Computed values

Crystal	Space group	Case	Method	Remark	Result
Cd2Be4Se3Te3	P3m1, no. 156	-	HSE06	-	calculated smallest direct gap 1.282 eV
AgCu3Ga4Te8	P1	-	HSE06	-	calculated band gap 1.3 eV
CuPt-ordered GaAlAs2	-	substitutional O on the As site (O_As), site at 0 0 0.12, multiplicity 3, Wyckoff letter a	r2SCAN with HSE06 band edges	further charges may be stable	transition level above valence band (+1/-1) 1.10 eV; transition level below conduction band (+1/-1) 0.61 eV
MgMoTeO6	P2_12_12, no. 18	substitutional Li on the Mg site (Li_Mg), at the allowed chemical potentials that minimize its formation energy	r2SCAN+rVV10 with HSE06 band edges	further charges may be stable	formation energy with Fermi level in mid gap 0.46 eV
BaAu3Ga	P4/nmm, no. 129	-	r²SCAN	-	states at Fermi level with spin-orbit coupling 0.24 per eV per atom
CaCoRhAs2	I-4m2, no. 119	-	r²SCAN	-	volume 17 Å³ per atom
ScNbCN	P-3m1, no. 164	4:4 superlattice	PBEsol	-	density of states within about 0.4 eV of the Fermi level 0.296 states/eV per atom
P-6m2 NbN(10-10)/F-43m ZnSe(110) interface	-	-	r2SCAN+rVV10 with HSE06 band edges	this method failed a lab check: a barrier's change between two metals on one substrate	electron barrier 1.92 eV; hole barrier 0.426 eV
K2CaHgSb2	Ibam	-	r2SCAN+rVV10	-	volume 34 Å³ per atom
GaN	P4_2/mnm, no. 136	T = 300 K	r²SCAN	-	median free path (heat carriers) 670 nm; median speed (heat carriers) 3.9 km/s; median lifetime (heat carriers) 140 ps
TiVZn	P2_1/m, no. 11	-	r²SCAN	-	elastic constant (C11) 207 GPa; elastic constant (C12) 60.3 GPa; elastic constant (C13) 62.3 GPa; elastic constant (C22) 188 GPa; elastic constant (C23) 81.5 GPa; elastic constant (C33) 211 GPa
La4NiAl3O12	I4/mmm	-	HSE06	-	sizes of the largest moments within atomic spheres (Ni) 0.86 μB